| Formula | Space group | Functional | Curie–Weiss θ [K] |
|---|---|---|---|
| trigonal Cs₂LiAgF₆ | No. 164 | r²SCAN | 0.89 |
| monoclinic Ba₂Fe₂Ge₂N | No. 12 | r²SCAN | -1680 |
| triclinic Rb₃Fe₂I₈ | No. 1 | r²SCAN+U+rVV10 | -57 |
| rhombohedral K₂VTe₃O₁₂ | No. 166 | r²SCAN | -11 |
| monoclinic NaAg₂GeF₈ | No. 10 | r²SCAN+rVV10 | 322 |
| monoclinic K₃GdAs₂S₈ | No. 15 | r²SCAN+rVV10 | 1.9 |
| triclinic Sc₃TiO₆ | No. 2 | r²SCAN+U | 2.9 |
| tetragonal CaInCr₂O₈ | No. 119 | r²SCAN+U | -43 |
| tetragonal Hf₃TiFe₄ | No. 123 | r²SCAN | 367 |
| In2GaCrO6 | R3 | r²SCAN+U | 3.8 |
| Fe3O2(BO3) | P2/m | r²SCAN+U | -141 |
| tetragonal SrYNiO₄ | No. 107 | r²SCAN | 688 |
| Na2Ni(PO4)F | P21/c | r²SCAN+U | 12 |
| trigonal RbFeOsO₆ | No. 149 | r²SCAN+U | -38 |
| trigonal Gd₂H₂IBr₃ | No. 156 | r²SCAN+rVV10 | -17 |
| tetragonal Mg₆MnVO₈ | No. 123 | r²SCAN | -649 |